Sc2RhPt in No. 123 | MACE-MPA-0 (machine-learned potential) | elastic constant C44 55.22 GPa | ν (Hill average) 0.347 | longitudinal wave velocity of the polycrystalline aggregate 4.602 km/s | transverse wave speed c_T in a polycrystalline solid 2.229 km/s | Debye temperature Θ_D from the average sound velocity 288.3 K
ZrTi2GaC in P4/mmm | DFT-r2SCAN | absolute value of eQV_zz/h at the titanium nucleus 80.4 MHz | frequency of the uppermost Ti NQR line 17.2 MHz | EFG V_zz (Ga) 2.91 ×10²¹ V/m² | EFG asymmetry parameter η at the Ga site 0.00 | absolute value of eQV_zz/h at the gallium nucleus 12.0 MHz | frequency of the uppermost Ga NQR line 6.01 MHz
Ca2LaNi6Pt3 in R-3m | DFT-r2SCAN | NN Ni–Pt separation 2.55 angstrom | NN Ca–Ni separation 2.97 angstrom | NN La–Pt separation 2.97 angstrom
Rb2Zn2OS2 in No. 12 | r2SCAN with spin–orbit coupling | valence-band spin splitting 0.00 meV | k-linear spin-splitting coefficient of the valence band 0.00 eV Å | conduction-band spin splitting 0.00 meV | spin-splitting parameter α of the conduction band 0.00 eV Å
Ni3Cu2Zn2 in No. 12 | DFT-r2SCAN | average QTAIM charge of Ni -0.13 e | average QTAIM charge of Cu -0.06 e | average QTAIM charge of Zn 0.25 e
WMo5Al2 in P-4m2, Mn substituting for W, 1 in 4 | HSEsol | N(E) within ~0.4 eV of E_F 0.378 states/eV per atom
Ba2(BO3)Br in No. 164, temp. 600 K | DFT-r2SCAN | phonon thermal conductivity in the a direction inside one 100 nm grain 1.0 W/(m·K) | lattice thermal conductivity along the b axis within a single 100 nm grain 1.0 W/(m·K) | phonon thermal conductivity in the c direction inside one 100 nm grain 0.49 W/(m·K)
Na2ZnGeO4 in No. 7 | GW (G0W0@r2SCAN) | calculated band gap E_g 5.67 eV
RhTe6I3 in No. 167 | strained cells' stresses (r2SCAN+rVV10) | P-wave modulus (AMSET input) 32 GPa
CaRuZn in Imma | DFT-r2SCAN | shear modulus G 45.6 GPa | Young's modulus 119 GPa | Poisson's ratio (μ) 0.30 | ρ_calc 6.36 g/cm³ | incompressibility K 99.1 GPa | universal anisotropy index A^U 0.52
Mg2AlSi in No. 38, using the Mg2GaSi cell parameters | HISS | calculated band gap E_g 0.00 eV
C6H6N2O2Te in P-1 | HSE06+D3(BJ) | average volume per atom 11.5 Å3/atom
HfPtZn2 in No. 63 | DFT-r2SCAN | ρλ along the worst axis 25.4 ×10⁻¹⁶ Ω m²
novgorodovaite (Ca2(C2O4)Cl2·2H2O), H vacancy (VH), in equilibrium with the host's decomposition products | r2SCAN with HSE06 band edges | defect formation energy at the valence band maximum (q = +1) 1.16 eV | defect formation energy at the valence band maximum (q = 0) 2.46 eV | defect formation energy at the valence band maximum (q = -1) 4.35 eV
Sc5Zr4N10 in No. 12 | DFT-r2SCAN | absorption cross section per unit volume of a small sphere in water from 400 to 700 nm 7.4 μm²/μm³ | absorption cross section per unit volume of a small sphere in water from 700 to 1350 nm 8.9 μm²/μm³
Fe2ScSnO6 in P1 | r2SCAN+U shifted to the HSE06 gap | calculated optical absorption onset relative to E_g 1.44 eV | direct absorption onset at α = 10 μm⁻¹ 3.35 eV | 589 nm absorption coefficient due to k-conserving transitions 0.00 per μm | theoretical maximum power conversion efficiency of a 0.5 μm thick solar cell from direct absorption 1.7 %
huntite-type terbium aluminium borate, temp. 600 K | DFT-r2SCAN | median phonon mean free path for heat conduction 8.3 nm | median group speed of heat-conducting phonon modes 3.2 km/s | median phonon scattering time for heat-carrying modes 2.3 ps
wurtzite aluminium nitride in No. 186, Y-on-Al substitution complexed with a Sc-on-Al substitution (YAl–ScAl) | DFT-HSE06 (remark: shallow levels aren't counted) | most positive stable charge state 1 e | lowest charge at which the defect is stable -1 e
IrNi3Ti6Al2 in P3m1 | DFT-r2SCAN (remark: doubtful: it includes the strain energy of another functional's geometry) | formation enthalpy -0.38 eV atom⁻¹
P63mc CdS(11-20) on C2/m MgV2O6(001) | r2SCAN+rVV10 with HSE06 band edges | valence band offset of CdS with respect to MgV2O6 1.22 eV | conduction band offset of CdS with respect to MgV2O6 -0.57 eV
TiAs2O6F2 in No. 164 | HSE06+D3 | lowest zone-center optical phonon frequency (negative if imaginary) -85.73 cm⁻¹
Zr2IrGa2 in No. 128 | DFT-r2SCAN | d_NN(Ga–Ga) 2.50 angstrom | NN Ir–Ga separation 2.61 angstrom | NN Zr–Ga separation 2.70 angstrom
Ti2SnS4Te2 in No. 8 | r2SCAN+D3(BJ) | average volume per atom 24.5 Å3/atom
AgSnF6 in P-1, double counting: following, bands: r2scan, kelvin: 600 | r2SCAN+DMFT at 600 K with no U on the anions | magnetic-ion character at the poorer band edge in DMFT, set to 0 if gapless or if a wide band determines the gap 36 %
MnPd6Pt2 in No. 12 | DFT-r2SCAN | average QTAIM charge of Mn 1.04 e | average QTAIM charge of Pd -0.04 e | average QTAIM charge of Pt -0.39 e
CuSi2BAs4 in No. 82 | DFT-r2SCAN | average volume per atom 18.6 Å3/atom
UAsTe in No. 129, (001) biaxial strain, ε = +3% | DFT-r2SCAN (remark: doubtful; without LO-TO splitting) | highest phonon wavenumber at q = 0 (without LO–TO splitting) 172 cm⁻¹
ordered Sr0.5Ca2.5Cd2 in No. 123 | DFT-r2SCAN | average volume per atom 31.9 Å3/atom
Sr8Ga7 in No. 198 | DFT-r2SCAN | shear modulus G 21.4 GPa | Young's modulus 52.3 GPa | Poisson's ratio (μ) 0.22 | ρ_calc 4.10 g/cm³ | incompressibility K 31.2 GPa | universal anisotropy index A^U 0.00
CrIrO4 in No. 13 | DFT-HSE06 | calculated band gap E_g 0.00 eV
Sr2BiAlTe5 in No. 36 | r2SCAN+rVV10 | average Bader volume of Sr 20.9 Å^3 | average Bader volume of Bi 26.3 Å^3 | average Bader volume of Al 8.6 Å^3 | average Bader volume of Te 45.1 Å^3
Nb2Ru3Zn2 in No. 12 | DFT-r2SCAN | Re(ε) at 633 nm 16 | ε_2 at 633 nm 32